First-principles data

| formula | space group | theory | remark | result |
|---|---|---|---|---|
| HfGe2SiO8 | P2/m | MACE-MPA-0 (machine-learned potential) | - | volume of the conventional unit cell (Z = 1) 119.6 Å³ |
| hexagonal close-packed palladium | - | PBE | - | volume of the conventional unit cell 30.76 Å³; number of atoms in the cell 2; volume per atom 15.38 Å³ |
| cadmium telluride | - | optB88-vdW | - | volume of the conventional unit cell 292.5 Å³; number of atoms in the cell 8; volume per atom 36.56 Å³ |
| NaAgZrTe3 | P21/m | r2SCAN+rVV10 | - | volume of the conventional unit cell 335.8 Å³; number of atoms in the cell 12 |
| Nb4WMo5 | P4/mmm | PBEsol | - | volume of the conventional unit cell 161.5 Å³; number of formula units Z 1 |
| LiSc2OsO6 | P21/c | MACE-MPA-0 (machine-learned potential) | - | volume of the conventional unit cell 214.4 Å³; number of atoms in the cell 20; volume per atom 10.72 Å³ |
| RuCd3Zn4Sn8Sb16 | I-4 | r2SCAN+rVV10 | - | volume of the conventional unit cell 2060 Å³; number of formula units Z 2 |
| InGaAl6N8 | C2/m | PBEsol | - | volume of the conventional unit cell 289.6 Å³; number of formula units Z 2; volume per atom 9.050 Å³ |
| Ba6SiGeI4 | Fdd2 | PBE | - | volume of the conventional unit cell 4353 Å³; number of formula units Z 8 |
| KNaF2 | R-3m | PBE+D4 | - | volume of the conventional unit cell (hexagonal axes) 193.4 Å³; number of formula units Z 3 |
| CaN6 | P21/m | SCAN+rVV10 | - | volume of the conventional unit cell (Z = 2) 177.2 Å³ |
| La2GaFeO6 | R-3 | HISS | not the ground state | volume of the conventional unit cell (hexagonal axes) 354.0 Å³; number of atoms in the cell 30 |